## trigonal ZrMo$_{2}$Se$_{4}$Te$_{2}$ [P3m1]
PBEsol+DMFT results
electronic specific heat coefficient C$_{el}$/T: 8.676 mJ/(mol K²)

## orthorhombic HfZr$_{2}$Au$_{2}$NiAl$_{3}$ [Amm2]
PBEsol+DMFT results
electronic specific heat coefficient C$_{el}$/T: 8.100 mJ/(mol K²)

## tetragonal gallium iron carbide Ga$_{4}$Fe$_{4}$C [I4/mmm]
PBEsol+DMFT results
electronic specific heat coefficient C$_{el}$/T: 44.154 mJ/(mol K²)

## tetragonal scandium titanium silicide ScTiSi [P4/nmm]
PBEsol+DMFT results
electronic specific heat coefficient C$_{el}$/T: 6.750 mJ/(mol K²)

## orthorhombic cobalt rhodium arsenide CoRhAs$_{2}$ [Pmn2$_{1}$]
PBEsol+DMFT results
electronic specific heat coefficient C$_{el}$/T: 6.884 mJ/(mol K²)

## monoclinic NiSiP$_{2}$ [C2]
PBEsol+DMFT results
electronic specific heat coefficient C$_{el}$/T: 4.856 mJ/(mol K²)

## orthorhombic V$_{3}$CP [Cmcm]
PBEsol+DMFT results
electronic specific heat coefficient C$_{el}$/T: 11.465 mJ/(mol K²)

## IrCoNiAl3 [Amm2], (010) surface, 6.2 Å film
PBEsol+DMFT results
electronic specific heat coefficient C$_{el}$/T: 10.932 mJ/(mol K²)

## trigonal Ni-Pt-Bi compound NiPtBi$_{2}$ [P$\bar{3}$m1]
PBEsol+DMFT results
electronic specific heat coefficient C$_{el}$/T: 6.212 mJ/(mol K²)

## monoclinic cobalt rhodium selenide CoRh$_{2}$Se$_{4}$ [C2/m]
PBEsol+DMFT results
electronic specific heat coefficient C$_{el}$/T: 15.995 mJ/(mol K²)

## RuAl2 [I4/mmm], -0.5% uniaxial strain along [001]
PBEsol+DMFT results
electronic specific heat coefficient C$_{el}$/T: 0.696 mJ/(mol K²)

## Co2C [P-31m]
PBEsol+DMFT results
electronic specific heat coefficient C$_{el}$/T: 10.203 mJ/(mol K²)

## orthorhombic Ti-Nb-Al compound Ti$_{2}$NbAl$_{5}$ [Pmmm]
PBEsol+DMFT results
electronic specific heat coefficient C$_{el}$/T: 8.976 mJ/(mol K²)

## orthorhombic tungsten chromium boride W$_{3}$CrB$_{4}$ [Imm2], uniaxial [100] strain of -1.5%
PBEsol+DMFT results
electronic specific heat coefficient C$_{el}$/T: 10.608 mJ/(mol K²)

## bcc vanadium (V), biaxial ε$_{∥}$ = -1%, (111) plane
PBEsol+DMFT results
electronic specific heat coefficient C$_{el}$/T: 5.556 mJ/(mol K²)
lab value: unstrained V (Im-3m): Sommerfeld coefficient 9.82 mJ/(mol K²)

## orthorhombic Ti-Co-Ni-Al compound TiCoNi$_{2}$Al$_{2}$ [Cmmm], (010) facet, 6.2 Å thick
PBEsol+DMFT results
electronic specific heat coefficient C$_{el}$/T: 10.446 mJ/(mol K²)

## hexagonal titanium disulfide (TiS2) [P6$_{3}$/mmc]
PBEsol+DMFT results
electronic specific heat coefficient C$_{el}$/T: 0.813 mJ/(mol K²)
lab value: TiS2 (P-3m1): Sommerfeld coefficient 0.81 mJ/(mol K²) (powder, low-temperature heat capacity)

## tetragonal Co-Ag compound Co$_{2}$Ag [I4/mcm], in the Co$_{2}$Cu lattice
PBEsol+DMFT results
electronic specific heat coefficient C$_{el}$/T: 72.93 mJ/(mol K²)

## tetragonal ordered Hf$_{0.5}$Zr$_{0.5}$IrCoIn [P$\bar{4}$m2], biaxial ε$_{∥}$ = -0.8%, (001) plane
PBEsol+DMFT results
electronic specific heat coefficient C$_{el}$/T: 22.976 mJ/(mol K²)

## orthorhombic vanadium silver sulfide V$_{2}$AgS$_{4}$ [Imm2]
PBEsol+DMFT results
electronic specific heat coefficient C$_{el}$/T: 18.949 mJ/(mol K²)

## tetragonal Co-Ni-Al compound Co$_{2}$NiAl [P4/mmm], uniaxial [110] strain of -2%
PBEsol+DMFT results
electronic specific heat coefficient C$_{el}$/T: 56.84 mJ/(mol K²)

## tetragonal Hf-Ti-Al compound HfTi$_{2}$Al$_{4}$ [I4/mmm]
PBEsol+DMFT results
electronic specific heat coefficient C$_{el}$/T: 14.021 mJ/(mol K²)

## tetragonal Zr-Pd-Ag compound ZrPd$_{2}$Ag [P4/mmm]
PBEsol+DMFT results
electronic specific heat coefficient C$_{el}$/T: 3.272 mJ/(mol K²)

## orthorhombic Sr$_{2}$YScNi$_{4}$Zn$_{2}$ [C222]
PBEsol+DMFT results
electronic specific heat coefficient C$_{el}$/T: 14.17 mJ/(mol K²)